Within r2SCANh, Ge1 O8 Zr3 [I-42m, No. 121] is found to have a conventional cell volume of 261.8 Å³, a number of formula units Z of 2 and a volume per atom of 10.91 Å³.

Be2 Ge1 P4 Sn1 [I-42m, No. 121] was studied in r2SCAN, where its conventional cell volume equals 299.4 Å³ and its number of formula units Z equals 2.

Ba4Mg2Sb3As [Cm] was studied in mBEEF, where its conventional cell volume equals 743.9 Å³, its number of formula units Z equals 2 and its volume per atom equals 37.20 Å³.

Within r2SCAN, F7 Pt1 Sc1 [P2_1/c, No. 14] is found to have a conventional cell volume of 447.5 Å³ and a number of atoms in the cell of 36.

C12H13O9Rb [P-1, No. 2] was studied in r2SCAN+rVV10, where its conventional cell volume equals 637.0 Å³ and its number of formula units Z equals 2.

Within PET-OMat-S (machine-learned potential), Au2 Ti1 [I4/mmm, No. 139] is found to have a conventional cell volume (6 atoms) of 102.8 Å³.

Within vdW-DF3-opt2, ordered Ti3Mo0.5W0.5Ge2 [C2/m, No. 12] is found to have a conventional cell volume of 368.6 Å³, a number of atoms in the cell of 24 and a volume per atom of 15.36 Å³.

Zn2SnGeS6 [R3] was studied in r2SCAN+D3(BJ), where its conventional cell volume (hexagonal axes) equals 600.2 Å³ and its number of formula units Z equals 3.

Al2 N5 Sc2 Y1 [Immm, No. 71] was studied in SevenNet-0 (machine-learned potential), where its conventional cell volume equals 224.6 Å³ and its number of atoms in the cell equals 20.

OsPdPt7Pb [I4/mmm] was studied in r2SCAN, where its conventional cell volume equals 632.8 Å³, its number of formula units Z equals 4 and its volume per atom equals 15.82 Å³.

Na2 Ni5 O10 [C2/m, No. 12] was studied in r2SCAN+U, where its conventional cell volume equals 384.2 Å³, its number of formula units Z equals 2 and its volume per atom equals 11.30 Å³.

Within PET-OMat-S (machine-learned potential), ordered Sc0.8In0.2N [Immm, No. 71] is found to have a conventional cell volume of 236.5 Å³, a number of atoms in the cell of 20 and a volume per atom of 11.83 Å³.

Within r2SCAN+D3(BJ)-ATM, Mg2 N3 Ta1 [C2/m, No. 12] is found to have a conventional cell volume of 247.5 Å³ and a number of atoms in the cell of 24.

Hf2VRu [P4/mmm] was studied in MACE-MPA-0 (machine-learned potential) (remark: not the ground state), where its conventional cell volume (4 atoms) equals 70.37 Å³ and its volume per atom equals 17.59 Å³.

TiCoNi2Sb4 [P4/mmm] was studied in r2SCAN+rVV10, where its conventional cell volume equals 167.1 Å³, its number of atoms in the cell equals 8 and its volume per atom equals 20.89 Å³.

Ag2C6H3O4SBr·H2O [P2_1/c, No. 14] was studied in r2SCAN+rVV10, where its conventional cell volume (80 atoms) equals 947.2 Å³ and its volume per atom equals 11.84 Å³.